{"compound": "BaSeO3", "space_group": "P2_1/m, #11", "method": "r2SCAN meta-GGA", "isochoric specific heat at 298 K [J/(g K)]": 0.378}
{"compound": "La3SbO3", "space_group": "C2/m, #12", "method": "r2SCAN meta-GGA", "isochoric specific heat at 298 K [J/(g K)]": 0.269}
{"compound": "Rb2NaMnF6", "space_group": "I4/mmm, #139", "method": "r2SCAN+U", "isochoric specific heat at 298 K [J/(g K)]": 0.611}
{"compound": "NaSm3GeS7", "space_group": "P6_3, #173", "method": "r2SCAN meta-GGA", "isochoric specific heat at 298 K [J/(g K)]": 0.354}
{"compound": "SrBiO2Br", "space_group": "Cmcm, #63", "method": "r2SCAN meta-GGA", "isochoric specific heat at 298 K [J/(g K)]": 0.269}
{"compound": "Bi2OS2", "space_group": "C2/m", "method": "r2SCAN+rVV10", "isochoric specific heat at 298 K [J/(g K)]": 0.226}
{"compound": "BaP4O11", "space_group": "P2_1/c, #14", "method": "r2SCAN meta-GGA", "isochoric specific heat at 298 K [J/(g K)]": 0.575}
{"compound": "MgTaV2O6", "space_group": "P1, #1", "method": "r2SCAN+U", "isochoric specific heat at 298 K [J/(g K)]": 0.465}
{"compound": "PdS2O7", "space_group": "P2_1/c, #14", "method": "r2SCAN meta-GGA", "isochoric specific heat at 298 K [J/(g K)]": 0.568}
{"compound": "SrMgCo(PO4)2", "space_group": "P-1, #2", "method": "r2SCAN+U", "isochoric specific heat at 298 K [J/(g K)]": 0.608}
{"compound": "Cr4OF11", "space_group": "C2", "method": "r2SCAN+U", "isochoric specific heat at 298 K [J/(g K)]": 0.726}
{"compound": "CaSO4·2H2O", "space_group": "C2/c", "method": "r2SCAN+rVV10", "isochoric specific heat at 298 K [J/(g K)]": 0.993}
{"compound": "Cu2Mg7O9", "space_group": "P-1", "method": "r2SCAN meta-GGA", "isochoric specific heat at 298 K [J/(g K)]": 0.774}
{"compound": "Ni3VO4(AsO4)", "space_group": "C2/m, #12", "method": "r2SCAN+U", "isochoric specific heat at 298 K [J/(g K)]": 0.552}
{"compound": "Mg2ZnSe2S", "space_group": "Cmc2_1, #36", "method": "r2SCAN meta-GGA", "isochoric specific heat at 298 K [J/(g K)]": 0.450}
{"compound": "SrCa2WN4", "space_group": "Pmn21", "method": "r2SCAN meta-GGA", "isochoric specific heat at 298 K [J/(g K)]": 0.380}
{"compound": "SrInF5", "space_group": "C2/c, #15", "method": "r2SCAN meta-GGA", "isochoric specific heat at 298 K [J/(g K)]": 0.511}
{"compound": "Na2AgAs", "space_group": "Cmcm, #63", "method": "r2SCAN meta-GGA", "isochoric specific heat at 298 K [J/(g K)]": 0.421}
{"compound": "Mn3O4", "space_group": "I4_1/amd, #141", "method": "r2SCAN+U", "isochoric specific heat at 298 K [J/(g K)]": 0.587}
{"compound": "C10H20CaN2O8S2", "space_group": "P-1, #2", "method": "r2SCAN+rVV10", "isochoric specific heat at 298 K [J/(g K)]": 1.04}
{"compound": "MnTeO3", "space_group": "Pnma", "method": "r2SCAN+U", "isochoric specific heat at 298 K [J/(g K)]": 0.440}
{"compound": "Rb2SnO2", "space_group": "P2_12_12_1, #19", "method": "r2SCAN meta-GGA", "isochoric specific heat at 298 K [J/(g K)]": 0.348}
{"compound": "Sc(TeO3)F", "space_group": "Pnna, #52", "method": "r2SCAN meta-GGA", "isochoric specific heat at 298 K [J/(g K)]": 0.492}
{"compound": "Rb3MnH5", "space_group": "I4/mcm, #140", "method": "r2SCAN meta-GGA", "isochoric specific heat at 298 K [J/(g K)]": 0.504}